Calculated properties

* In4AlPSb4 [R3m]: r²SCAN unit cell volume (hexagonal axes) 962.6 Å³, number of formula units Z 3, volume per atom 32.09 Å³
* RuFe₃Zr₄Ge₄ [P-42m]: r²SCAN unit cell volume (Z = 1) 198.2 Å³
* ordered SbN₂Se₀.₅S₁.₅ [Cm]: r2SCAN+D3(BJ) unit cell volume 469.7 Å³, number of atoms in the cell 20
* Ru₂BaB₂ [I4/mmm]: r²SCAN unit cell volume (Z = 2) 180.8 Å³, volume per atom 18.08 Å³
* InLuSrBr₆ [P-31c]: GGA-PBE unit cell volume 710.3 Å³, number of formula units Z 2
* BiMg₄Rb₄As₃ [I4mm]: r²SCAN unit cell volume 734.2 Å³, number of atoms in the cell 24
* CdZnSSe [Cm]: GGA-PBE unit cell volume 594.7 Å³, number of formula units Z 6, volume per atom 24.78 Å³
* Cu₃K₂PSe [R3m]: HSE unit cell volume (hexagonal axes, Z = 3) 594.9 Å³
* L10 PtFe: GGA-PBEsol unit cell volume (Z = 1) 26.78 Å³
* CdBe4S3Te2 [Imm2]: HSE unit cell volume 386.2 Å³, number of formula units Z 2, volume per atom 19.31 Å³
* LaTlP₂S₆ [P2₁/c]: HSE unit cell volume (40 atoms) 1014 Å³, volume per atom 25.34 Å³
* PNO₂F₆ [Cmmm]: r2SCAN+D3(BJ) (remark: doubtful: two programs disagree under rVV10) unit cell volume 232.2 Å³, number of formula units Z 2
* PdCdSb [F-43m]: r2SCAN+rVV10 unit cell volume 258.8 Å³, number of formula units Z 4, volume per atom 21.57 Å³
* B8 AlAs: GGA-PBEsol unit cell volume 72.33 Å³, number of atoms in the cell 4, volume per atom 18.08 Å³
* Mn₂Zr [P6₃/mmc]: r²SCAN unit cell volume 199.4 Å³, number of atoms in the cell 12, volume per atom 16.62 Å³
* MoZr₂C₂N [P-3m1]: MS2 unit cell volume 70.05 Å³, number of formula units Z 1
* Ca6SiGeN2 [Fm-3m]: LAK unit cell volume 892.5 Å³, number of atoms in the cell 40
* Pb₂Sn₂Ni [Immm]: HSE unit cell volume 255.5 Å³, number of atoms in the cell 10
* Ir₂CsB₂ [Fddd]: r2SCAN+rVV10 unit cell volume 654.0 Å³, number of formula units Z 8
* In₃MgTe₄ [I-42m]: r2SCAN+rVV10 unit cell volume (16 atoms) 475.7 Å³
* Mg₅CaCl₁₂ [C2/m]: r2SCAN+rVV10 unit cell volume 826.9 Å³, number of formula units Z 2, volume per atom 22.97 Å³
* zinc-blende AlP: rSCAN unit cell volume (8 atoms) 163.8 Å³
* Na4NbO4Cl [P-1]: GGA-PBE unit cell volume 300.6 Å³, number of atoms in the cell 20
* MnPtP [F-43m]: r²SCAN unit cell volume 199.3 Å³, number of formula units Z 4